Within BEEF-vdW, BiPd<sub>6</sub>Zr in P4/mmm is found to have a volume of the unit cell (Z = 1) of 139.7 Å³. Within r2SCAN, TiZr<sub>5</sub>O<sub>2</sub> in P2<sub>1</sub> is found to have a volume of the conventional unit cell of 276.0 Å³, a number of atoms in the cell of 16 and a volume per atom of 17.25 Å³. Within r2SCAN, Hf<sub>5</sub>KSe<sub>8</sub> in C2/m is found to have a cell volume (28 atoms) of 674.0 Å³. γ′-Co<sub>3</sub>Ti was studied in EAM (force field), where its volume of the unit cell equals 50.50 Å³ and its number of atoms in the cell equals 4. Within vdW-DF-cx, Sc<sub>2</sub>CH<sub>2</sub> in I-4m2 is found to have a unit cell volume (10 atoms) of 168.5 Å³. CsCl-type NiBe was studied in CHGNet 0.3.0 (machine-learned potential), where its unit cell volume (Z = 1) equals 17.62 Å³ and its volume per atom equals 8.811 Å³. VLiNaKTe<sub>4</sub> in I-4 was studied in PBEsol, where its unit cell volume equals 527.1 Å³ and its number of formula units Z equals 2. NbHf<sub>3</sub>O in R-3m was studied in SevenNet-l3i5 (machine-learned potential), where its volume of the conventional unit cell (hexagonal axes) equals 258.8 Å³ and its number of formula units Z equals 3. zinc tantalate (ZnTa<sub>2</sub>O<sub>6</sub>) in P312 was studied in r²SCAN+rVV10, where its unit cell volume (9 atoms) equals 99.36 Å³. Within r²SCAN+rVV10, SnPtO<sub>3</sub> in R-3 is found to have a cell volume V (hexagonal axes) of 465.6 Å³ and a number of atoms in the cell of 30. Mg2Zn3O5 in Imm2 was studied in PBE, where its unit-cell volume equals 247.6 Å³ and its number of formula units Z equals 2. TiZrSi in I4/mmm was studied in r2SCAN, where its cell volume V equals 212.5 Å³ and its number of formula units Z equals 4. Ni<sub>3</sub>Pt<sub>3</sub>Ge<sub>2</sub>Si in Pm was studied in PBEsol, where its unit cell volume equals 120.0 Å³, its number of atoms in the cell equals 9 and its volume per atom equals 13.33 Å³. Within r²SCAN+D4, B4 magnesium oxide is found to have a volume of the unit cell of 46.80 Å³ and a number of atoms in the cell of 4. Within PBE+D3(BJ), Bi<sub>2</sub>O<sub>2</sub>BrCl in Imma is found to have a unit cell volume of 477.0 Å³ and a number of atoms in the cell of 24. Ti<sub>4</sub>SiC<sub>2</sub>N<sub>3</sub> in R3m was studied in PBEsol, where its cell volume V (hexagonal axes, 30 atoms) equals 278.6 Å³ and its volume per atom equals 9.288 Å³.